Computed values

- RbKCl2F2 (I4mm): r2SCAN energy above the hull (EAH) 5 meV atom⁻¹, E_coh per atom 3.00 eV per atom, density 2.77 g/cm3
- Fe8TaZr3 (R3m, #160): r2SCAN zz component of the Ta electric-field-gradient tensor in its principal axis system -1.26 ×10²¹ V/m², EFG asymmetry (Ta) 0.00, magnitude of e²qQ/h at the Ta site 96.8 MHz, highest zero-field quadrupole resonance frequency of the Ta nuclei 20.7 MHz
- ScZrRuPd (F-43m): r2SCAN real permittivity ε′ at 633 nm -0.99, imaginary part of the dielectric function at 633 nm 13
- PdMo4V5 (P4/mmm, #123): r²SCAN+SOC palladium orbital moment m_orb for S ∥ c 0.006 μB, orbital magnetic moment of palladium with spins along the a axis 0.001 μB
- MnCa2O3Cl (P4/nmm, #129): r²SCAN+U+rVV10 energy above the hull (EAH) 33 meV atom⁻¹, density 3.68 g/cm3
- NiLa2Sb4 (P-4m2, #115): r²SCAN+rVV10 spectral width of the hyperbolic regime 0.26 eV, mean imaginary dielectric constant ε₂ due to interband transitions at wavelengths of 800 to 2500 nm 29
- cubic GaSb(110) on top of rhombohedral NaTmS2(0001): r²SCAN+rVV10 with HSE06 band edges (remark: 4f levels left out) VBO (GaSb − NaTmS2) -0.199 eV, CBO (GaSb − NaTmS2) -2.75 eV
- Cs3B6H12S4Br (P63mc): r2SCAN average Bader volume per Cs atom 38.3 Å^3, average Bader volume per B atom 3.4 Å^3, average Bader volume per H atom 10.8 Å^3, average Bader volume per S atom 25.9 Å^3, average Bader volume per Br atom 44.9 Å^3
- Al2ZnNi2 (P4/mbm, #127): r2SCAN maximum ρλ over the transport axes 17.4 ×10⁻¹⁶ Ω m²
- Pr4Si3S12 (R3c, #161): r2SCAN elastic constant C11 81.0 GPa, elastic constant C12 51.6 GPa, elastic constant C13 39.3 GPa, elastic constant C33 107 GPa, elastic constant C44 24.6 GPa, elastic constant C14 5.1 GPa
- A15 Fe (Pm-3n): r2SCAN bulk modulus 167 GPa [expt.: Fe (Im-3m): bulk modulus = 168.3 GPa (isothermal)]
- non-crystalline Al5W28Zr67: r2SCAN (remark: a learned potential made the glass; some cells are partly ordered) constant-volume specific heat (harmonic approximation, 100 K) 0.157 kJ/(kg K), constant-volume specific heat (harmonic approximation, 150 K) 0.186 kJ/(kg K), constant-volume specific heat (harmonic approximation, 200 K) 0.199 kJ/(kg K), constant-volume specific heat (harmonic approximation, 250 K) 0.206 kJ/(kg K), constant-volume specific heat (harmonic approximation, 300 K) 0.210 kJ/(kg K), constant-volume specific heat (harmonic approximation, 400 K) 0.214 kJ/(kg K)
- (20-1) WAlO4 surface (C2/m, #12), terminated by O over O and Al: r²SCAN+U occupied surface-state level above the bulk VBM 1.41 eV, tensile surface stress τ averaged over in-plane directions 2.3 N/m
- ordered MgSe0.5Te0.5 (P3m1, #156), +2.25% shear strain between [0001] and [1-100]: HSE06 theoretical Eg^dir 2.625 eV
- Nd2MgFeO6 (P21/c): r²SCAN+U electron effective mass mn* (density of states) 7.5 mₑ, Nc at 300 K 5.1e+20 cm⁻³, splitting between the lowest CB and the next like-spin CB 0.00 eV, effective mass of a hole (m*h) 17 mₑ, valence band DOS mass 16 mₑ, Nv at 300 K 1.7e+21 cm⁻³
- Au4Ti (I4/m, #87), -0.75% uniaxial strain along [100]: EAM (force field) cell volume per atom 17 Å^3/atom
- cubic RbNiF3 (Pm-3m): r²SCAN+U energy offset ΔE to the next same-spin valence band 0.00 eV
- Y3GaAl2N6 (P3m1): LDA electron effective mass 0.27 mₑ
- GaPd3Ca2Si4 (P-4m2, #115): r2SCAN elastic constant C11 160 GPa, elastic constant C12 60.7 GPa, elastic constant C13 92.0 GPa, elastic constant C33 165 GPa, elastic constant C44 39.4 GPa, elastic constant C66 29.0 GPa
- BiSbS2Te (P2/m, #10): r²SCAN+D3(BJ) GH 19.72 GPa, Young's modulus (Voigt–Reuss–Hill average) 49.55 GPa, maximum zone-centre phonon frequency ω_max of the modelled cell 253.8 cm-1, Poisson's ratio from the Hill-averaged bulk and shear moduli 0.256
- ordered MgSe0.25Te0.75 (R3m, #160): LDA theoretical VBM–CBM gap 1.8 eV
- ZnInGaO4 (R3m), interstitial O: r²SCAN with HSE06 band edges ZPL of the conduction-band-to-defect transition (initial charge state +1) 1.78 eV, reorganization energy for electron capture by the q = +1 defect 0.88 eV, mean phonon energy of the q → q − 1 electron-capture transition with q = +1 86 meV, lower-bound Huang-Rhys factor for capture of an electron by the defect with charge +1 10.3, classical activation energy for non-radiative electron capture by a centre of charge +1 0.23 eV, vertical emission energy for radiative electron capture by the +1 state 0.90 eV
- ZrMoGeS6 (P3m1): rVV10 lowest ω_opt(Γ) (< 0 if imaginary) 28.38 cm-1
- zinc-blende GaAs (F-43m), B on Ga's site next to B on Ga's site: r2SCAN energy of the lowest-lying structure found with net charge 0 and pair distance 5.67 Å, referenced to the closest pair -0.14 eV
- (O2)Mn2F9 (C2/c): r²SCAN+U+rVV10 linear pressure coefficient of Eg 57.3 meV/GPa, theoretical band gap volume deformation potential -1.74 eV, theoretical derivative of the smallest direct gap with respect to ln V -1.74 eV, d ln M/d ln V 0.06, bulk modulus B 30.4 GPa
- K2SiAs2 (Ibam, #72): HSE06 theoretical minimum direct energy gap 2.08 eV, theoretical electronic band gap Eg with SOC included 1.72 eV
- Ga2Se2S (Cc, #9), positive charge carriers (holes): r²SCAN+SOC S (600 K, doping 1e+18 cm⁻³) 686 uV/K, S (600 K, doping 1e+19 cm⁻³) 488 uV/K, S (600 K, doping 1e+20 cm⁻³) 293 uV/K, S (600 K, doping 1e+21 cm⁻³) 121 uV/K
- P63/mmc Ti3Al(20-21) on F-43m CdS(110): r²SCAN+rVV10 with HSE06 band edges (remark: this method failed a lab check: a barrier's change between two metals on one substrate) Schottky barrier to the conduction band -0.19 eV, Schottky barrier to the valence band 2.30 eV
- strontium stannate (Imma, #74), +3.6% uniaxial strain along [010]: PBEsol electron effective mass 0.35 mₑ
- rutile titanium dioxide, Ga_Ti–Nb_Ti center: HSE06 (remark: sensitive to the host's soft mode) (+1/0) CTL above the VBM 0.30 eV, (+1/0) CTL below the CBM 3.09 eV, (0/-1) CTL above the VBM 3.08 eV, (0/-1) CTL below the CBM 0.31 eV
- marcasite-type OsAs2, on the r2SCAN structure: B3LYP theoretical minimum direct energy gap 1.97 eV
- Cr2Ta2C3 (R-3m, #166): r2SCAN heat of formation -0.4 eV per atom